First-principles data

Br8CeNa2Pb in P2/m; r2SCAN+rVV10; hull distance 44 meV atom⁻¹; cohesive energy 3.35 eV/atom; theoretical density 4.30 g/cm3; formation energy with SOC -1.528 eV/atom
Ba2BrN in R3m; r2SCAN+rVV10; hull distance 6 meV atom⁻¹; cohesive energy 4.18 eV/atom; theoretical density 5.38 g/cm3
BiS3Sc in P21/m; r2SCAN+rVV10; hull distance 50 meV atom⁻¹; cohesive energy 4.48 eV/atom; theoretical density 4.63 g/cm3; formation energy with SOC -1.221 eV/atom
SrAs in P-62m; r2SCAN+rVV10; hull distance 0.0 meV atom⁻¹; cohesive energy 3.80 eV/atom; theoretical density 4.42 g/cm3
Cs2F6INa in P-1; r²SCAN; hull distance 50 meV atom⁻¹; cohesive energy 3.25 eV/atom; theoretical density 4.31 g/cm3; formation energy with SOC -2.354 eV/atom
Al4F3HO9Si2 in Pc; r²SCAN; hull distance 4 meV atom⁻¹; cohesive energy 6.05 eV/atom; theoretical density 3.52 g/cm3; vs experiment: Al2SiO4F1.5(OH)0.5 (alloy, topaz, Pnma): density = 3.532 g/cm³ (natural, 15.48% F, 2.45% water)
Cu2Se4ThTl2 in C2/m; r2SCAN+rVV10; hull distance 4 meV atom⁻¹; cohesive energy 4.26 eV/atom; theoretical density 7.89 g/cm3; formation energy with SOC -0.882 eV/atom
C12H4Cl3O5S5 in P-1; r2SCAN+rVV10; hull distance 331 meV atom⁻¹; cohesive energy 4.85 eV/atom; theoretical density 2.07 g/cm3
C28H36N2O4S2 in P-1; r2SCAN+rVV10; hull distance 130 meV atom⁻¹; cohesive energy 4.74 eV/atom; theoretical density 1.43 g/cm3
La2S2Se in Cmc21; r2SCAN+rVV10; hull distance 84 meV atom⁻¹; cohesive energy 5.87 eV/atom; theoretical density 5.41 g/cm3
β-CN2Sr; r²SCAN; hull distance 0.0 meV atom⁻¹; cohesive energy 5.73 eV/atom; theoretical density 3.08 g/cm3
ScVO3 in Pnma; r2SCAN+U; hull distance 35 meV atom⁻¹; theoretical density 4.62 g/cm3